Calculated properties

| crystal | space group | system | method | E_ads of CO (RPBE) [eV] |
|---|---|---|---|---|
| yttrium rhodium antimonide YRh₆Sb₄ | P6̄m2, hexagonal | (101̄1) face | RPBE | -2.10 |